According to hybrid DFT (HSE06), a (0001) slab of CoSn(BO3)2 (R-3) (terminated by half a plane of Co over BO3, from the bulk band edges) has a surface ionization potential of 6.30 eV. According to SOGGA, Ni6In2N (Fm-3m) has a V/N of 11.6 Å^3/atom. According to DFT (r2SCAN), a (11-1) slab of Pd5Si (C2/m) has a surface energy σ of 1.52 J/m². According to hybrid DFT (HSE06), Al3GaSb2Bi2 (Fmm2) (uniaxially strained by -1% along [010]) has a minimum optical phonon frequency ω_min at the Γ point (imaginary modes negative) of 54.18 cm^-1. According to r2SCAN+rVV10 with HSE06 band edges, F incorporated on the Te sublattice (FTe) in Zn3BeTe4 (I-42m) (growth conditions giving the lowest defect formation energy) has a formation energy at the VBM for charge state +1 of 1.59 eV, a formation energy at the VBM for charge state 0 of 3.29 eV, a formation energy at the VBM for charge state -1 of 4.10 eV, a formation energy at the VBM for charge state -2 of 6.09 eV and a formation energy at the VBM for charge state -3 of 8.64 eV. At the SevenNet-l3i5 (machine-learned potential) level, CsAgO2 (C2/c) shows a V/N of 25.6 Å^3/atom. At the SevenNet-l3i5 (machine-learned potential) level, Ti6IrPd (Pm-3) shows a minimum optical phonon frequency ω_min at the Γ point (imaginary modes negative) of 95.35 cm^-1. According to DFT (r2SCAN), Ti2Al2C3O (P-3m1) has a V/N of 10.8 Å^3/atom. According to hybrid DFT (HSE06), Ca2In2O5 (Ima2) has a computed lowest direct bandgap of 2.38 eV and a computed band gap including spin-orbit coupling of 2.38 eV. At the HSE06+BSE level, InAsO4 (I-4) shows an electron–hole binding energy of the lowest direct excitonic state of 1.418 eV, an energy of the lowest optically active exciton of 3.940 eV and a n_BSE(589 nm) of 1.753. At the DFT (r2SCAN) level, ScGaO3 (R-3) shows a per-axis rms displacement of Sc atoms from equilibrium at 0 K of 0.040 Å, a per-axis rms displacement of Ga atoms from equilibrium at 0 K of 0.036 Å and a per-axis rms displacement of O atoms from equilibrium at 0 K of 0.053 Å. According to DFT (r2SCAN), dolomite-type SrSn(BO3)2 (R-3) has a mean linear expansion coefficient α at 1000 K of 6.2 ppm/°C and a mean linear expansion coefficient α at 1300 K of 6.4 ppm/°C. According to hybrid DFT (HSE06), Pd substituting for Ag (site 3 of 3) in Ag2Cu (C2/m) (1 in 24) has a DOS near EF (about ±0.4 eV) of 0.251 states/eV per atom. At the r2SCAN+rVV10 level, Rb3Sc3UTe8 (R-3m) shows a convex hull distance ΔE_hull of 16 meV per atom, a cohesive energy per atom of 4.12 eV/atom, a theoretical density of 5.08 g/cm³ and a SOC-corrected formation energy of -1.368 eV/atom. At the DFT (r2SCAN) level, TaMnCo4 (F-43m) shows a shear modulus of 82.5 GPa, a tensile modulus of 217 GPa, a Poisson ratio of 0.32, a theoretical density of 10.6 g/cm³, a K of 199 GPa and a universal elastic anisotropy index of 0.82. According to DFT (r2SCAN), Ca3Au2Pb3 (P-62m) has a wavelength of the reflectance dip of 470 nm and a reflectivity at the dip of 49 %. At the DFT (r2SCAN) level, LaY4Sc (C2/m) shows a ρ × λ (worst axis) of 56.0 ×10⁻¹⁶ Ω m². According to hybrid DFT (HSE06), Al on Ga's site next to a vacancy of Ga in beta-Ga2O3 (C2/m) (remark: Al_Ga–v_Ga can rearrange into a lower defect) has a net magnetic moment of the defect with charge -1 of 2 μ_B and a net magnetic moment of the defect with charge -3 of 0 μ_B. At the DFT (r2SCAN) level, ZnGaAl4 (Cmcm) shows a Zn-site Vzz of 1.20 ×10²¹ V/m², an asymmetry parameter of the electric field gradient at Zn of 0.24, a magnitude of the Zn quadrupole coupling constant of 3.55 MHz, a highest NQR transition frequency for Zn of 1.05 MHz, a Ga-site Vzz of -4.04 ×10²¹ V/m² and an asymmetry parameter of the electric field gradient at Ga of 0.31. According to hybrid DFT (HSE06), Ni3InSnS2 (R-3m) ((0001) biaxial strain, ε = -1.5%) has a DOS near EF (about ±0.2 eV) of 0.292 states/eV per atom, a strain energy Es of 3.623 meV per atom and an average in-plane normal stress (+ tensile, − compressive) of -2.459 GPa. According to DFT (r2SCAN), Ni2RhZn3 (Cmmm) has a stiffness coefficient c11 of 310 GPa, a stiffness coefficient c12 of 73.2 GPa, a stiffness coefficient c13 of 151 GPa, a stiffness coefficient c22 of 309 GPa, a stiffness coefficient c23 of 150 GPa and a stiffness coefficient c33 of 238 GPa. According to r2SCAN+U, Y2ZnCrO6 (P-1) has a convex hull distance ΔE_hull of 85 meV per atom and a theoretical density of 5.81 g/cm³. At the r2SCAN+rVV10 level, CsIBr6 (C2/m) shows a convex hull distance ΔE_hull of 55 meV per atom, a cohesive energy per atom of 1.92 eV/atom, a theoretical density of 3.99 g/cm³ and a SOC-corrected formation energy of -0.529 eV/atom. At the DFT (r2SCAN) level, GeSn3TeSe3 (Imma) (Imma ordered phase, 50% dissimilar pairs) (remark: doubtful: the cells may differ in a second way, such as a distortion that only some of them made, so their differences needn't come from the stated change) shows an E − E(Amm2 ordering) of 28.04 meV per atom. At the r2SCAN+rVV10 level, Rb4CdPu3S8 (R-3m) shows a minimum Pu–S interatomic distance of 2.77 Å, a minimum Cd–S interatomic distance of 2.78 Å and a minimum Rb–S interatomic distance of 3.29 Å. According to PBEsol+DMFT, VNb2Cr2N5 (Imm2) has a computed Eg of 0.00 eV. At the DFT (r2SCAN) level, CaCuAs (P63/mmc) (calculated at 600 K) shows a phonon thermal conductivity in the a direction inside one 100 nm grain of 2.5 W/(m K), a single-grain lattice thermal conductivity κl (b axis, 100 nm grain) of 2.5 W/(m K) and a lattice contribution to the thermal conductivity along c within one grain of size 100 nm of 1.2 W/(m K). At the r2SCAN with HSE06 band edges level, interstitial O in Mg2B2O5 (P-1) (in the growth that favours it most) shows a defect formation enthalpy with the Fermi energy at midgap of 0.78 eV. At the r2SCAN+rVV10 level, C4H14MnN8O6 (P-1) shows an average on-site force constant of Mn of 145 N/m, an average on-site force constant of C of 824 N/m, an average on-site force constant of O of 530 N/m, an average on-site force constant of N of 599 N/m and an average on-site force constant of H of 242 N/m. According to r2SCAN+rVV10, Na3Sr2NpS6 (C2/m) has a minimum Np–S interatomic distance of 2.61 Å, a minimum Na–S interatomic distance of 2.84 Å and a minimum Sr–S interatomic distance of 2.95 Å. According to hybrid DFT (HSE06), BaAu2SnS2Se2 (C2) (fixed BaAg2SnS2Se2 cell) has a computed Eg of 0.69 eV. At the DFT (r2SCAN) level, BaCaAg3 (Cmcm) shows a formation energy of -0.28 eV/atom.